crystal  symmetry  functional  result
SbBS  R-3m  LDA  unit cell volume (hexagonal axes, Z = 6) 303.9 Å³; volume per atom 16.88 Å³
inverse Heusler CoFe2Si  -  r2SCAN  unit cell volume 172.5 Å³; number of atoms in the cell 16
Pd3Al  Pm-3m  r2SCAN  unit cell volume (Z = 1) 58.05 Å³
HgCd3S2Se2  R3m  r2SCAN  unit-cell volume (hexagonal axes) 653.8 Å³; number of formula units Z 3
C20F18  C2  r²SCAN+D4  volume of the conventional unit cell (Z = 2) 851.7 Å³
Al3Si4Sb3  Pca2_1  r²SCAN+rVV10  conventional cell volume (80 atoms) 2036 Å³
SrGa4O7  C2/c  r2SCAN  volume of the unit cell 683.0 Å³; number of atoms in the cell 48
Co4Mg2YLa  Pmm2  r2SCAN  unit cell volume (8 atoms) 153.1 Å³; volume per atom 19.14 Å³
cubic spinel germanium(IV) nitride  -  r2SCAN  cell volume V (56 atoms) 556.2 Å³
I-copper tungsten sulfide  -  vdW-DF-cx  volume of the conventional unit cell (Z = 2) 290.5 Å³
CuO  P63mc  LDA  unit cell volume (4 atoms) 42.53 Å³
Ru3Ba2Ge3  P6_3/mcm  r²SCAN+rVV10  unit cell volume 420.6 Å³; number of formula units Z 2
AlPdLi2  F-43m  r2SCAN  unit cell volume 223.2 Å³; number of atoms in the cell 16
Pb3HfZr2S9  Cmmm  PBEsol  volume of the unit cell (30 atoms) 736.3 Å³; volume per atom 24.54 Å³
TiZrN2  P4/mmm  r2SCAN  unit-cell volume 43.70 Å³; number of formula units Z 1
Ga2SbAs  P3m1  PET-OMAD-S (machine-learned potential)  cell volume (8 atoms) 204.5 Å³